crystal, space group, functional, energy of formation [eV/atom]
BiMnO2Cl, P2_1/m, r2SCAN+U+rVV10, -1.7
SbTeSe, C2/m, r2SCAN+rVV10, -0.2
C15 HfZn2, Fd-3m, RPBE, -0.2
SrZnSbI, P-3m1, DFT (r2SCAN), -1.1
ThSe2Cl2, C2/m, optPBE-vdW, -1.8
LaHfBiO6, P312, DFT (r2SCAN), -2.7
Al3GaGeO8, Cm, DFT (r2SCAN), -2.7
HfV4W, F-43m, MACE-MPA-0 (machine-learned potential), 0.0